Calculated properties

tetragonal Ag5Zn4 in I4/mmm by DFT-r2SCAN -> imaginary part of the dielectric constant due to interband transitions at 3 eV 7.0, imaginary part of the dielectric constant due to interband transitions at 5 eV 3.4
orthorhombic Hf8InGa3C4 in Imm2 by DFT-r2SCAN -> calculated energy band gap 0.00 eV
rhombohedral Na3Rh(NO2)6 in R-3m by DFT-r2SCAN -> F_vib including zero-point energy at 50 K 95 meV/atom, F_vib including zero-point energy at 100 K 93 meV/atom, F_vib including zero-point energy at 200 K 82 meV/atom, F_vib including zero-point energy at 298 K 64 meV/atom, F_vib including zero-point energy at 600 K -22 meV/atom, F_vib including zero-point energy at 1000 K -187 meV/atom
hexagonal Gd3(SeO3)4F in P63mc by DFT-r2SCAN -> V/N 16.4 A^3/atom
monoclinic Ag3AuF6 in P21/c by DFT-HSE06 -> calculated minimum direct band gap 2.20 eV, calculated band gap including spin-orbit coupling 2.21 eV, calculated direct band gap with SOC 2.25 eV
Ti6Sn2C in Fm-3m by DFT-r2SCAN -> calculated band gap including spin-orbit coupling 0.00 eV
orthorhombic TiOI in Pmmn by r2SCAN+U+rVV10 -> 3d-projected electron count per Ti site in the occupied bands 2.2, occupied Ti 3d band centre relative to the VBM -2.67 eV, 2p-projected electron count per O site in the occupied bands 5.0, occupied O 2p band centre relative to the VBM -4.92 eV, 5p-projected electron count per I site in the occupied bands 5.3, occupied I 5p band centre relative to the VBM -2.40 eV
tetragonal Sr2AuZn7 in P-4m2 by DFT-r2SCAN -> total DOS at the Fermi energy calculated with SOC 0.52 per eV per atom